DFT results

When an O vacancy in stillwellite-type BaBPO₅ (site 3b at 0.96 0 1/6) is calculated with r2SCAN with HSE06 band edges (remark: further charges may be stable), the ZPL energy for hole capture by the +1 charge state is 4.09 eV, the relaxation energy E_rel (hole capture, initial charge +1) is 2.44 eV, the average phonon energy for hole capture in charge state +1 is 91 meV, the lower bound on the Huang–Rhys factor S for hole capture in charge state +1 is 26.8, the classical nonradiative hole-trapping barrier (defect charge +1 before capture) is 0.28 eV and the PL peak position for radiative hole capture by the +1 charge state is 1.64 eV.
When substitutional Al on the Sn site in O8 P2 Sn1 Sr1 [#15] is calculated with r2SCAN with HSE06 band edges (remark: further charges may be stable), the zero-phonon transition energy for electron capture by the q = 0 defect is 4.01 eV, the Franck–Condon shift for electron capture at charge 0 is 1.68 eV, the mean phonon energy ħω for electron capture at q = 0 is 85 meV, the lower limit on the Huang–Rhys factor for electron capture by a center of charge 0 is 19.6, the configuration-coordinate crossing-point barrier for electron capture by the 0 charge state is 0.81 eV and the PL band maximum ħω_max for radiative capture of a CBM electron in charge state 0 is 2.33 eV.
We ran r2SCAN with HSE06 band edges on substitutional vanadium on the Li site in Li7 Nb1 O6 [#146] (site 9b at 0.01 0.39 0.46) (remark: The perfect crystal gains by a distortion that a defect or a carrier set off in another calculation, so it is probably unstable at 0 K, and these numbers are for the undistorted form) and found that its zero-phonon transition energy for electron capture by the q = +3 defect is 2.92 eV, its Franck–Condon shift for electron capture at charge +3 is 1.35 eV, its mean phonon energy ħω for electron capture at q = +3 is 65 meV and its emission bandwidth at room temperature for electron capture by a center of charge +3 is 0.76 eV.
When substitutional Mg on the Cu site in sulvanite Cu₃VS₄ [#215] is calculated with r2SCAN with HSE06 band edges, the ZPL energy for hole capture by the 0 charge state is 1.05 eV, the relaxation energy E_rel (hole capture, initial charge 0) is 0.07 eV, the PL peak position for radiative hole capture by the 0 charge state is 0.98 eV and the emission FWHM at room temperature for hole capture in charge state 0 is 0.14 eV.
When a B vacancy in B1 Bi3 O9 Te1 [#173] is calculated with r2SCAN with HSE06 band edges, the zero-phonon transition energy for electron capture by the q = -1 defect is 2.22 eV and the configuration-coordinate crossing-point barrier for electron capture by the -1 charge state is 0.02 eV.
We ran r2SCAN with HSE06 band edges on substitutional Nb on the Si site in O7 P2 Si1 [#176] (remark: further charges may be stable) and found that its zero-phonon transition energy for electron capture by the q = +1 defect is 4.25 eV, its Franck–Condon shift for electron capture at charge +1 is 1.02 eV, its mean phonon energy ħω for electron capture at q = +1 is 117 meV, its lower limit on the Huang–Rhys factor for electron capture by a center of charge +1 is 8.8, its configuration-coordinate crossing-point barrier for electron capture by the +1 charge state is 2.54 eV and its PL band maximum ħω_max for radiative capture of a CBM electron in charge state +1 is 3.23 eV.
When a Te vacancy in ordered ZnTe₀.₅Se₀.₅ [#115] is calculated with r2SCAN+rVV10 with HSE06 band edges, the ZPL energy for hole capture by the +1 charge state is 1.21 eV, the relaxation energy E_rel (hole capture, initial charge +1) is 1.16 eV, the average phonon energy for hole capture in charge state +1 is 12 meV, the lower bound on the Huang–Rhys factor S for hole capture in charge state +1 is 94.9 and the classical nonradiative hole-trapping barrier (defect charge +1 before capture) is 0.00 eV.
We ran r2SCAN with HSE06 band edges on Mg on Al's site in Al2MoO6 [P42/mnm] (remark: further charges may be stable) and found that its zero-phonon transition energy for electron capture by the q = 0 defect is 1.75 eV, its Franck–Condon shift for electron capture at charge 0 is 0.96 eV, its mean phonon energy ħω for electron capture at q = 0 is 58 meV, its lower limit on the Huang–Rhys factor for electron capture by a center of charge 0 is 16.4, its configuration-coordinate crossing-point barrier for electron capture by the 0 charge state is 0.16 eV and its PL band maximum ħω_max for radiative capture of a CBM electron in charge state 0 is 0.79 eV.
We ran r2SCAN+rVV10 with HSE06 band edges on a Cd vacancy in ordered Mg₀.₄Cd₀.₆Se [#119] (site 4e at 0 0 0.2) and found that its zero-phonon transition energy for electron capture by the q = -1 defect is 0.96 eV, its Franck–Condon shift for electron capture at charge -1 is 0.46 eV, its mean phonon energy ħω for electron capture at q = -1 is 23 meV, its lower limit on the Huang–Rhys factor for electron capture by a center of charge -1 is 20.2, its configuration-coordinate crossing-point barrier for electron capture by the -1 charge state is 0.14 eV and its PL band maximum ħω_max for radiative capture of a CBM electron in charge state -1 is 0.50 eV.
When an interstitial Cu atom in O1 Zn1 is calculated with HSE06, the zero-phonon transition energy for electron capture by the q = +2 defect is 1.84 eV, the mean phonon energy ħω for electron capture at q = +2 is 55 meV, the configuration-coordinate crossing-point barrier for electron capture by the +2 charge state is 0.10 eV and the emission bandwidth at room temperature for electron capture by a center of charge +2 is 0.67 eV.
We ran r2SCAN with HSE06 band edges on interstitial S in Zn8Se7S [F-43m] and found that its zero-phonon transition energy for electron capture by the q = +1 defect is 2.16 eV, its Franck–Condon shift for electron capture at charge +1 is 0.28 eV, its mean phonon energy ħω for electron capture at q = +1 is 33 meV, its lower limit on the Huang–Rhys factor for electron capture by a center of charge +1 is 8.6, its configuration-coordinate crossing-point barrier for electron capture by the +1 charge state is 3.10 eV and its PL band maximum ħω_max for radiative capture of a CBM electron in charge state +1 is 1.87 eV.
We ran r2SCAN with HSE06 band edges on an O vacancy in K3 Nd1 O8 P2 [#11] (site 2e at 0.94 0.25 0.9) (remark: further charges may be stable; The perfect crystal gains by a distortion that a defect or a carrier set off in another calculation, so it is probably unstable at 0 K, and these numbers are for the undistorted form) and found that its zero-phonon transition energy for electron capture by the q = +1 defect is 3.99 eV, its Franck–Condon shift for electron capture at charge +1 is 1.82 eV, its mean phonon energy ħω for electron capture at q = +1 is 77 meV, its lower limit on the Huang–Rhys factor for electron capture by a center of charge +1 is 23.8, its configuration-coordinate crossing-point barrier for electron capture by the +1 charge state is 0.65 eV and its PL band maximum ħω_max for radiative capture of a CBM electron in charge state +1 is 2.17 eV.
When substitutional N on the O site in monoclinic wolframite ScNbO₄ (site 4g at 0.28 0.39 0.06) is calculated with r2SCAN with HSE06 band edges (remark: further charges may be stable), the zero-phonon transition energy for electron capture by the q = 0 defect is 3.06 eV.
When substitutional Cr on the Te site in Al1 O6 Te1 Y1 [#163] is calculated with r2SCAN with HSE06 band edges (remark: further charges may be stable), the ZPL energy for hole capture by the -2 charge state is 3.21 eV, the relaxation energy E_rel (hole capture, initial charge -2) is 0.89 eV, the average phonon energy for hole capture in charge state -2 is 78 meV, the lower bound on the Huang–Rhys factor S for hole capture in charge state -2 is 11.5, the classical nonradiative hole-trapping barrier (defect charge -2 before capture) is 1.51 eV and the PL peak position for radiative hole capture by the -2 charge state is 2.32 eV.
When a S vacancy in olivine-type Mg₂GeS₄ (site 8d at 0.17 0.52 0.25) is calculated with r2SCAN with HSE06 band edges (remark: further charges may be stable), the zero-phonon transition energy for electron capture by the q = +1 defect is 2.29 eV, the Franck–Condon shift for electron capture at charge +1 is 1.07 eV, the mean phonon energy ħω for electron capture at q = +1 is 33 meV, the lower limit on the Huang–Rhys factor for electron capture by a center of charge +1 is 32.4, the configuration-coordinate crossing-point barrier for electron capture by the +1 charge state is 0.35 eV and the PL band maximum ħω_max for radiative capture of a CBM electron in charge state +1 is 1.22 eV.
We ran r2SCAN with HSE06 band edges on interstitial N in Mg2 N3 Ta1 [#12] and found that its ZPL energy for hole capture by the -1 charge state is 1.19 eV and its classical nonradiative hole-trapping barrier (defect charge -1 before capture) is 0.03 eV.
When substitutional Sb on the Te site in Ca1 O8 Te1 Zr2 [#65] is calculated with r2SCAN with HSE06 band edges (remark: further charges may be stable), the zero-phonon transition energy for electron capture by the q = 0 defect is 3.00 eV, the Franck–Condon shift for electron capture at charge 0 is 1.34 eV, the mean phonon energy ħω for electron capture at q = 0 is 48 meV, the lower limit on the Huang–Rhys factor for electron capture by a center of charge 0 is 27.6, the configuration-coordinate crossing-point barrier for electron capture by the 0 charge state is 0.51 eV and the PL band maximum ħω_max for radiative capture of a CBM electron in charge state 0 is 1.66 eV.
When interstitial Ta in beta-Si3N4 [P63/m] is calculated with r2SCAN with HSE06 band edges, the ZPL energy for hole capture by the +1 charge state is 3.12 eV, the relaxation energy E_rel (hole capture, initial charge +1) is 0.70 eV, the average phonon energy for hole capture in charge state +1 is 84 meV, the classical nonradiative hole-trapping barrier (defect charge +1 before capture) is 2.11 eV, the PL peak position for radiative hole capture by the +1 charge state is 2.43 eV and the emission FWHM at room temperature for hole capture in charge state +1 is 0.59 eV.
When an interstitial H atom in Ba1 Cu2 Ge1 S4 [#152] is calculated with r2SCAN with HSE06 band edges (remark: further charges may be stable), the zero-phonon transition energy for electron capture by the q = +1 defect is 1.30 eV and the Franck–Condon shift for electron capture at charge +1 is 1.12 eV.
We ran r2SCAN+rVV10 with HSE06 band edges on substitutional Se on the Cl site in Cl1 O1 Sc1 [#59] (remark: further charges may be stable) and found that its zero-phonon transition energy for electron capture by the q = 0 defect is 3.00 eV, its Franck–Condon shift for electron capture at charge 0 is 0.84 eV, its mean phonon energy ħω for electron capture at q = 0 is 43 meV, its lower limit on the Huang–Rhys factor for electron capture by a center of charge 0 is 19.4 and its PL band maximum ħω_max for radiative capture of a CBM electron in charge state 0 is 2.17 eV.
When substitutional O on the N site in C₉H₅N₃ [#14] (site 4e at 0.27 0.08 0.11) is calculated with r2SCAN+rVV10 with HSE06 band edges (remark: further charges may be stable), the zero-phonon transition energy for electron capture by the q = +1 defect is 1.88 eV, the Franck–Condon shift for electron capture at charge +1 is 0.25 eV, the mean phonon energy ħω for electron capture at q = +1 is 154 meV, the configuration-coordinate crossing-point barrier for electron capture by the +1 charge state is 2.60 eV, the PL band maximum ħω_max for radiative capture of a CBM electron in charge state +1 is 1.63 eV and the emission bandwidth at room temperature for electron capture by a center of charge +1 is 0.47 eV.
We ran r2SCAN with HSE06 band edges on a Ga vacancy in luzonite-type In₀.₂₅Ga₀.₇₅P [#215] (remark: further charges may be stable) and found that its ZPL energy for hole capture by the 0 charge state is 1.07 eV, its relaxation energy E_rel (hole capture, initial charge 0) is 0.38 eV, its average phonon energy for hole capture in charge state 0 is 19 meV, its lower bound on the Huang–Rhys factor S for hole capture in charge state 0 is 19.8, its classical nonradiative hole-trapping barrier (defect charge 0 before capture) is 0.31 eV and its PL peak position for radiative hole capture by the 0 charge state is 0.69 eV.
When antisite S on the Zn sublattice in Ag1 P1 S4 Zn1 [#33] is calculated with r2SCAN with HSE06 band edges, the zero-phonon transition energy for electron capture by the q = -1 defect is 1.29 eV, the Franck–Condon shift for electron capture at charge -1 is 0.33 eV, the mean phonon energy ħω for electron capture at q = -1 is 30 meV, the configuration-coordinate crossing-point barrier for electron capture by the -1 charge state is 0.69 eV, the PL band maximum ħω_max for radiative capture of a CBM electron in charge state -1 is 0.96 eV and the emission bandwidth at room temperature for electron capture by a center of charge -1 is 0.33 eV.
We ran r2SCAN with HSE06 band edges on substitutional Li on the Ca site in gittinsite (CaZrSi₂O₇) (remark: further charges may be stable) and found that its zero-phonon transition energy for electron capture by the q = 0 defect is 5.11 eV, its Franck–Condon shift for electron capture at charge 0 is 1.51 eV, its mean phonon energy ħω for electron capture at q = 0 is 73 meV, its lower limit on the Huang–Rhys factor for electron capture by a center of charge 0 is 20.7, its configuration-coordinate crossing-point barrier for electron capture by the 0 charge state is 2.14 eV and its PL band maximum ħω_max for radiative capture of a CBM electron in charge state 0 is 3.60 eV.
We ran r2SCAN with HSE06 band edges on substitutional Ni on the Li site in alpha-spodumene (LiAlSi₂O₆) (remark: further charges may be stable) and found that its ZPL energy for hole capture by the 0 charge state is 4.56 eV, its relaxation energy E_rel (hole capture, initial charge 0) is 1.28 eV, its average phonon energy for hole capture in charge state 0 is 69 meV, its lower bound on the Huang–Rhys factor S for hole capture in charge state 0 is 18.6, its classical nonradiative hole-trapping barrier (defect charge 0 before capture) is 2.09 eV and its PL peak position for radiative hole capture by the 0 charge state is 3.27 eV.
We ran r2SCAN with HSE06 band edges on an O vacancy in delafossite AgScO₂ [#166] (remark: further charges may be stable) and found that its zero-phonon transition energy for electron capture by the q = +1 defect is 1.84 eV, its Franck–Condon shift for electron capture at charge +1 is 0.44 eV, its mean phonon energy ħω for electron capture at q = +1 is 42 meV, its lower limit on the Huang–Rhys factor for electron capture by a center of charge +1 is 10.3, its configuration-coordinate crossing-point barrier for electron capture by the +1 charge state is 1.12 eV and its PL band maximum ħω_max for radiative capture of a CBM electron in charge state +1 is 1.40 eV.
We ran r2SCAN+rVV10 with HSE06 band edges on substitutional Cl on the F site in F8 Sn3 [#14] (site 4e at 0.31 0.04 0.14) (remark: further charges may be stable) and found that its zero-phonon transition energy for electron capture by the q = +1 defect is 3.21 eV, its Franck–Condon shift for electron capture at charge +1 is 1.27 eV, its mean phonon energy ħω for electron capture at q = +1 is 48 meV, its lower limit on the Huang–Rhys factor for electron capture by a center of charge +1 is 26.6, its configuration-coordinate crossing-point barrier for electron capture by the +1 charge state is 0.74 eV and its PL band maximum ħω_max for radiative capture of a CBM electron in charge state +1 is 1.94 eV.
We ran r2SCAN with HSE06 band edges on F on O's site in Na2Sb4O7 [C2/c] (site 8f at 0.14 0.14 0.49) and found that its ZPL energy for hole capture by the -1 charge state is 2.76 eV, its relaxation energy E_rel (hole capture, initial charge -1) is 1.72 eV, its PL peak position for radiative hole capture by the -1 charge state is 1.04 eV and its emission FWHM at room temperature for hole capture in charge state -1 is 0.74 eV.
We ran r2SCAN with HSE06 band edges on Bi on Sc's site in BiScO3 [R3c] (remark: further charges may be stable) and found that its zero-phonon transition energy for electron capture by the q = +2 defect is 2.53 eV, its Franck–Condon shift for electron capture at charge +2 is 1.24 eV, its mean phonon energy ħω for electron capture at q = +2 is 73 meV, its lower limit on the Huang–Rhys factor for electron capture by a center of charge +2 is 16.9, its configuration-coordinate crossing-point barrier for electron capture by the +2 charge state is 0.34 eV and its PL band maximum ħω_max for radiative capture of a CBM electron in charge state +2 is 1.29 eV.
When Co on Sc's site in YScO3 [P63cm] is calculated with r2SCAN with HSE06 band edges, the zero-phonon transition energy for electron capture by the q = 0 defect is 2.65 eV, the Franck–Condon shift for electron capture at charge 0 is 0.93 eV, the mean phonon energy ħω for electron capture at q = 0 is 66 meV, the lower limit on the Huang–Rhys factor for electron capture by a center of charge 0 is 14.2, the configuration-coordinate crossing-point barrier for electron capture by the 0 charge state is 0.79 eV and the PL band maximum ħω_max for radiative capture of a CBM electron in charge state 0 is 1.72 eV.
When antisite Cd on the As sublattice in chalcopyrite CdSiAs₂ [#122] is calculated with r2SCAN with HSE06 band edges, the ZPL energy for hole capture by the 0 charge state is 0.91 eV, the relaxation energy E_rel (hole capture, initial charge 0) is 0.21 eV, the average phonon energy for hole capture in charge state 0 is 24 meV, the lower bound on the Huang–Rhys factor S for hole capture in charge state 0 is 9.0, the classical nonradiative hole-trapping barrier (defect charge 0 before capture) is 0.58 eV and the PL peak position for radiative hole capture by the 0 charge state is 0.70 eV.
When an interstitial C atom in monoclinic HfO₂ is calculated with r2SCAN with HSE06 band edges (remark: further charges may be stable), the ZPL energy for hole capture by the +1 charge state is 3.30 eV, the relaxation energy E_rel (hole capture, initial charge +1) is 1.52 eV, the PL peak position for radiative hole capture by the +1 charge state is 1.78 eV and the emission FWHM at room temperature for hole capture in charge state +1 is 0.84 eV.